When FeAlGe (P42/mmc, No. 131) is calculated with GGA-PBEsol, the v_t (polycrystal) is 3.785 km s⁻¹ and the elastic-constant Debye temperature T_D is 515.3 K. We ran r2SCAN+D3(BJ)-ATM on ZrSnSSe3 (Cm) and found that its formation enthalpy is -0.99 eV atom⁻¹. When TlNiCl3 (P63/mmc, No. 194) is calculated with HSE06 hybrid DFT, the max. abs. magnetic moment per Ni atom (within atomic spheres) is 1.68 μB. We ran HSE06 hybrid DFT on interstitial N in amorphous HfAl2O5 (mean over sites) (remark: this method failed its lab check; a learned potential made the glass) and found that its trap level E_t − E_v (+/0) is 1.94 eV, its trap depth E_c − E_t (+/0) is 3.79 eV, its trap level E_t − E_v (0/-) is 2.41 eV, its trap depth E_c − E_t (0/-) is 3.32 eV, its trap level E_t − E_v (-/2-) is 3.61 eV and its trap depth E_c − E_t (-/2-) is 2.12 eV. We ran r2SCAN+rVV10 on C13H12N4O2 (P-1, No. 2) and found that its calculated E_g^dir is 2.16 eV. When Ni3CoF8 (C222, No. 21) is calculated with r2SCAN+U, the n-type DOS effective mass is 21 m_e, the effective density of states in the conduction band at room temperature is 2.3e+21 per cm³, the energy distance to the next-lowest conduction band with the same spin orientation is 0.01 eV, the exchange splitting between the conduction band minima of the two spin channels is 0.01 eV, the valence band DOS mass is 25 m_e and the effective valence band density of states (300 K) is 3.2e+21 per cm³. When amorphous Ga50In31W19 oxide is calculated with r2SCAN+rVV10 (remark: a learned potential made the glass), the Cahill–Pohl κ_min at room temperature is 0.83 W/m-K, the Cahill minimum lattice thermal conductivity κ_min at high temperature is 0.91 W/m-K, the longitudinal speed of sound is 4.57 km s⁻¹ and the v_T is 2.29 km s⁻¹. We ran r2SCAN meta-GGA on Sc2Co5B4 (Pbam, No. 55) and found that its ρ is 6.50 g cm⁻³, its energy relative to competing phases is 109 meV atom⁻¹, its E_coh per atom is 5.53 eV atom⁻¹ and its DOS at the Fermi level is 0.24 per eV per atom.